Formula & Space group & Theory & Remark & Magnetic moment [μB/formula unit] \\
\hline
MnFePt$_{6}$ intermetallic & P4/mmm & vdW-DF & - & 8.56 \\
ZrPd7As2 & I4/mmm & r2SCAN & - & 0.00 \\
ruthenium iron aluminum carbide Ru$_{2}$Fe$_{2}$Al$_{3}$C$_{2}$ & P4/mmm & PBE & another spin order may be lower & 1.2 \\
Zn$_{2}$FeGaTi$_{2}$(PO$_{4}$)$_{6}$ & R3 & r²SCAN+U & the magnetic order is undecided & 5.00 \\
tetragonal rutile VO$_{2}$ & - & vdW-DF-cx & - & 0.99 \\
iron arsenide Fe$_{5}$As$_{4}$ & Imm2 & PBEsol & another spin order may be lower & 5.82 \\
Cs2SrCaBr6 & P21/c & r²SCAN+rVV10 & - & 0.00 \\
YPtAs & P63/mmc & r2SCAN & - & 0.00 \\